Ga$_3$SSe$_2$ (space group #156), at 8 GPa
functional: PBE0-1/3
calculated E$_{gap}$: 2.50 eV

Sc2Nb4Al3C3 (space group C2/c)
functional: DFT-r2SCAN
calculated E$_{gap}$: 0.00 eV

AsLi$_2$Te$_4$Tl (space group #121)
functional: optB86b-vdW
remark: doubtful: the gap is so narrow that the bands may be crossed or inverted
calculated E$_{gap}$: 0.10 eV

Rb2MgCl2Br2 (space group I4/mmm)
functional: DFT-PBEsol
calculated E$_{gap}$: 4.29 eV

C11H12CuMoN2O9P2 (space group P-1)
functional: DFT-HSE06
calculated E$_{gap}$: 3.69 eV

Cs3Pr2TmS6 (space group C2/m)
functional: DFT-HSE06
remark: 4f levels left out
calculated E$_{gap}$: 3.00 eV

AuF$_6$O$_2$ (space group #2), at 1 GPa
functional: HSE06+D3(BJ)
calculated E$_{gap}$: 2.11 eV

B$_{12}$Ba$_8$Ga$_{10}$O$_{41}$ (space group #2)
functional: DFT-HSE06
calculated E$_{gap}$: 5.53 eV

BeGeSb2 (space group I-42d)
functional: GW (G0W0@HSE06)
calculated E$_{gap}$: 0.80 eV

F$_9$Li$_2$PdRb$_3$ (space group #164)
functional: DFT-HSE06
calculated E$_{gap}$: 3.81 eV

AgF$_4$P (space group #123)
functional: DFT-r2SCAN
calculated E$_{gap}$: 1.57 eV

Nb$_2$Se (space group #129)
functional: HSE12+SOC
calculated E$_{gap}$: 0.00 eV